Computed values

Mg$_3$Zn$_2$Te$_5$ [I-4m2, No. 119] by DFT-LDA -> unit cell volume 605.5 Å³, number of atoms in the cell 20
Ag$_6$BiO$_{11}$C [Cc, No. 9] by r²SCAN+rVV10 -> unit cell volume (76 atoms) 983.4 Å³
Ni$_2$BiNaO$_6$ [P312, No. 149] by r²SCAN+rVV10 -> volume of the unit cell (10 atoms) 129.7 Å³
MAX-phase GaTi$_2$N by r²SCAN+rVV10 -> unit cell volume (8 atoms) 102.4 Å³
LuBa$_2$PO$_6$ [Fm-3m, No. 225] by r²SCAN+rVV10+SOC -> volume of the conventional unit cell 499.5 Å³, number of formula units Z 4
FePdPt2Ni4 [P-4m2] by PET-OMat-S (machine-learned potential) -> unit cell volume (Z = 2) 204.9 Å³
Li2H [P-3m1] by PBE+D3 -> cell volume 32.59 Å³, number of atoms in the cell 3, volume per atom 10.86 Å³
Al$_5$P$_2$AsN$_2$ [I-4m2, No. 119] by DFT-LDA -> unit cell volume (Z = 2) 313.1 Å³